Computed values

CrAlInF6 (C2) was studied in r²SCAN+U and HSE06 (remark: signs depend on the cell's orientation), where its e34 component of the piezoelectric stress tensor equals 0.07 C/m² and its e36 component of the piezoelectric stress tensor equals 0.15 C/m².